Computed values

| formula | space group | case | method | result |
|---|---|---|---|---|
| Rh2NiSb | I4/mmm | - | DFT (r2SCAN) | ρλ along the worst axis 19.3 ×10⁻¹⁶ Ω m² |
| ordered CdSnAs0.5P1.5 | C2 | Li substitutional on Cd, at the defect's most favorable μ limit | r2SCAN+rVV10 with HSE06 band edges | ΔEf(q = 0) with the Fermi energy at the VBM 1.05 eV; ΔEf(q = -1) with the Fermi energy at the VBM 1.07 eV |